Simulation summary

IrFe$_{2}$O$_{6}$ [P4$_{2}$/mnm, #136] by HSE06 => computed E$_{g}$^dir 0.62 eV
WMg$_{3}$N$_{3}$ [Cmcm, #63] by r2SCAN => Im ε$_{inter}$ at ħω = 3 eV 7.1, Im ε$_{inter}$ at ħω = 5 eV 6.1
Zn$_{2}$Ni$_{6}$Zr$_{3}$ [Im-3m, #229] by r2SCAN => B$_{0}$ 153 GPa
Pa$_{2}$SeBr$_{8}$ [C2/m, #12] by r2SCAN+rVV10 => effective hole mass parallel to b 0.49 mₑ, hole effective mass along [100] 1.8 mₑ
YCmO4 [R-3m] by r2SCAN => magnetic moment per Cm site 5.43 Bohr magnetons
cubic boron arsenide, +2% uniaxial strain along [001] by GFN1-xTB (tight binding) => strain energy per atom 4.035 meV per atom, stress along the uniaxial loading direction (positive for tension) 4.986 GPa
KYbS$_{2}$O$_{8}$ [P-1, #2] by r2SCAN => ΔH$_{f}$ -2.16 eV per atom
monoclinic Cu2SiS3 [Cc] by r2SCAN => static dielectric constant κ 10.0